With G0W0 from r²SCAN (with r²SCAN's spin-orbit coupling added), we obtain for ZnAlAsS (space group R3m) a minimum vertical band gap from one-shot GW with spin-orbit coupling of 2.62 eV and a calculated minimum direct gap minus fundamental gap from G0W0 with spin-orbit coupling of 0.00 eV.
Calculations on orthorhombic K2TeSe2 (space group Cmc2_1, no. 36) with G0W0 from r²SCAN (with r²SCAN's spin-orbit coupling added) yield a minimum vertical band gap from one-shot GW with spin-orbit coupling of 1.71 eV and a calculated minimum direct gap minus fundamental gap from G0W0 with spin-orbit coupling of 0.16 eV.